Computed values

Crystal & Space group & Functional & Unit cell volume [Å³] & Number of formula units Z \\
\hline
SrYV3O7 & Cmm2 & PBE+U & 724.3 & 4 \\